We ran r²SCAN+rVV10 on a-Ge2As5Te3 (remark: a learned potential made the glass; its conductivities tend to be high) and found that its glass-limit thermal conductivity at 300 K from Cahill's formula is 0.33 W/m·K, its Cahill-Pohl lower limit to the thermal conductivity at high T is 0.33 W/m·K, its v_L is 2.65 km/s and its shear wave speed is 1.48 km/s.
When amorphous germanium-arsenic-selenium (23 at.% Ge, 35 at.% As and 42 at.% Se) is calculated with r²SCAN+rVV10 (remark: a learned potential made the glass; its conductivities tend to be high), the glass-limit thermal conductivity at 300 K from Cahill's formula is 0.30 W/m·K, the Cahill-Pohl lower limit to the thermal conductivity at high T is 0.30 W/m·K, the v_L is 2.45 km/s and the shear wave speed is 1.33 km/s.
We ran r²SCAN+rVV10 on a-La24.8Al15.8O56.4N3 (remark: a learned potential made the glass) and found that its glass-limit thermal conductivity at 300 K from Cahill's formula is 0.83 W/m·K, its Cahill-Pohl lower limit to the thermal conductivity at high T is 0.91 W/m·K, its v_L is 4.95 km/s and its shear wave speed is 2.52 km/s.
We ran r²SCAN+rVV10 on amorphous La47Hf30Al23 oxide (remark: a learned potential made the glass) and found that its glass-limit thermal conductivity at 300 K from Cahill's formula is 0.81 W/m·K, its Cahill-Pohl lower limit to the thermal conductivity at high T is 0.89 W/m·K, its v_L is 4.67 km/s and its shear wave speed is 2.38 km/s.